KLiGeF₆ [P312, No. 149] was studied in r²SCAN+D3(BJ), where its cell volume V equals 128.0 Å³, its number of formula units Z equals 1 and its volume per atom equals 14.22 Å³.

Within rVV10, Ti₂SnN [R-3m, No. 166] is found to have a cell volume V (hexagonal axes, 12 atoms) of 182.3 Å³.

Within r²SCAN+rVV10, Cs₄MgSe₃ [P-1, No. 2] is found to have a cell volume V of 600.5 Å³ and a number of atoms in the cell of 16.

Within MS-PBEl, TiW₂Ga₃ [Cmmm, No. 65] is found to have a cell volume V of 183.4 Å³ and a number of formula units Z of 2.

Within r2SCAN, BiScTe₃ [R3m, No. 160] is found to have a cell volume V (hexagonal axes, 15 atoms) of 497.0 Å³.

Within r2SCAN, BaTi₄O₉ (barium tetratitanate) [Pmmn, No. 59] is found to have a cell volume V of 348.9 Å³ and a number of atoms in the cell of 28.

TiMnRhSi [F-43m, No. 216] was studied in SCAN, where its cell volume V (16 atoms) equals 200.6 Å³.

Ti [P6/mmm] was studied in PBEsol, where its cell volume V (3 atoms) equals 49.34 Å³.

Ga₄Se₃S [P2₁/m, No. 11] was studied in r²SCAN+rVV10, where its cell volume V equals 381.9 Å³ and its number of formula units Z equals 2.

Sc₄ZrHg [P4/mmm, No. 123] was studied in r2SCAN, where its cell volume V (Z = 1) equals 141.1 Å³.

Within r2SCAN, AuCd₂Zn [Fm-3m, No. 225] is found to have a cell volume V (16 atoms) of 294.9 Å³.

Within r2SCAN, CrCo₂ [Cmcm, No. 63] is found to have a cell volume V (Z = 4) of 123.5 Å³.

In5PSb4 [R3m] was studied in PBEsol, where its cell volume V (hexagonal axes) equals 978.0 Å³ and its number of atoms in the cell equals 30.

Within r2SCAN, Ta₃W [Immm, No. 71] is found to have a cell volume V of 139.5 Å³ and a number of formula units Z of 2.

Within MACE-MPA-0 (machine-learned potential), La₂CoO₄ [Cmmm, No. 65] (remark: not the ground state) is found to have a cell volume V (Z = 2) of 192.7 Å³ and a volume per atom of 13.76 Å³.

Within rVV10, In2Ga2STe2Se [Pm] is found to have a cell volume V of 243.6 Å³ and a number of atoms in the cell of 8.

Within optB88-vdW, MgPb₂SSe₂ [P-3m1, No. 164] is found to have a cell volume V of 157.9 Å³ and a number of atoms in the cell of 6.

Within r2SCAN, RbMg₂Zn₂As₃ [R-3m, No. 166] is found to have a cell volume V (hexagonal axes) of 579.1 Å³ and a number of formula units Z of 3.

Within r2SCAN, HfTi4Ta [P6/mmm] is found to have a cell volume V of 108.7 Å³ and a number of atoms in the cell of 6.

Within r²SCAN+rVV10, Cs₃TaTe₅ [P6₃/m, No. 176] is found to have a cell volume V (18 atoms) of 715.9 Å³.

Within AM05, Mn16PbGe [C2/m] is found to have a cell volume V of 400.9 Å³, a number of formula units Z of 2 and a volume per atom of 11.14 Å³.

Mo₇WCr [Fmm2, No. 42] was studied in r²SCAN+rVV10, where its cell volume V (Z = 4) equals 544.4 Å³.

Within r²SCAN+rVV10, Pd₄PbGeAs₂ [Imm2, No. 44] is found to have a cell volume V (16 atoms) of 287.2 Å³.

MgZnTe₂ [P3m1, No. 156] was studied in PBEsol, where its cell volume V equals 244.6 Å³ and its number of formula units Z equals 2.

hexagonal close-packed zinc was studied in r2SCAN (remark: doubtful: the k-mesh, or the interpolation on it, may be too coarse), where its cell volume V (2 atoms) equals 28.73 Å³ and its volume per atom equals 14.36 Å³.

Within r2SCAN, Y₃Zr₃NbN₈ [R-3m, No. 166] is found to have a cell volume V (hexagonal axes) of 608.4 Å³ and a number of formula units Z of 3.

ScAgZn2 [F-43m] was studied in PBEsol, where its cell volume V equals 259.0 Å³ and its number of atoms in the cell equals 16.

Within r2SCAN, TiTa₃Cr₈ [R3m, No. 160] is found to have a cell volume V (hexagonal axes) of 487.4 Å³ and a number of formula units Z of 3.

LiDyTe₂ [P-3m1, No. 164] was studied in r²SCAN+rVV10, where its cell volume V equals 112.4 Å³, its number of atoms in the cell equals 4 and its volume per atom equals 28.09 Å³.

Within r2SCAN, PdAgCu [P3m1] is found to have a cell volume V of 43.85 Å³, a number of formula units Z of 1 and a volume per atom of 14.62 Å³.

Within r2SCAN, Pt₂RhSn [P4/mmm, No. 123] is found to have a cell volume V of 63.36 Å³ and a number of atoms in the cell of 4.

cuprite (copper(I) oxide) was studied in rev-vdW-DF2, where its cell volume V (Z = 2) equals 79.48 Å³.